First-principles data

Calculations on Mg8Ag2Sn [C2/m] with r²SCAN yield a spectral extent of optical hyperbolicity of 0.00 eV and an avg. Im ε_inter for λ from 800 to 2500 nm of 62.

With r²SCAN, we obtain for Mg2GaAl3 [R-3m, #166] a spectral extent of optical hyperbolicity of 0.00 eV and an avg. Im ε_inter for λ from 800 to 2500 nm of 68.

With r²SCAN, we obtain for Sc3IrZn [Cmcm, #63] a spectral extent of optical hyperbolicity of 0.00 eV and an avg. Im ε_inter for λ from 800 to 2500 nm of 42.

Calculations on Sc6IrPd5 [Cmmm, #65] with r²SCAN yield a spectral extent of optical hyperbolicity of 0.00 eV and an avg. Im ε_inter for λ from 800 to 2500 nm of 19.